{"compound": "Nb5Ru", "space_group": "C2/m", "system": "Mo substituting for Nb (site 1 of 3), 1 in 20", "method": "HSE06", "remark": "doubtful: it includes the strain energy of another functional's geometry", "substitution energy [eV]": 0.42}
{"compound": "TaW3S4Se4", "space_group": "#6", "system": "antimony on the tungsten site (site 3 of 3), 1 in 6", "method": "r2SCAN+rVV10", "substitution energy [eV]": 4.69}
{"compound": "PtNiSi", "space_group": "#129", "system": "indium on the silicon site, 1 in 8", "method": "BEEF-vdW", "substitution energy [eV]": 1.61}
{"compound": "Ni3AuC", "space_group": "#221", "system": "gallium on the gold site, 1 in 8", "method": "PET-OMat-S (machine-learned potential)", "substitution energy [eV]": -1.27}